Formula  Symmetry  Functional  Result
orthorhombic BNbNi₂O₆  Pnma  r²SCAN+U  mean Ni spin moment together with the spin it induces in its surroundings 2 μB
GeSi7  I-42m  HSE06 hybrid DFT  calculated electronic band gap 1.1 eV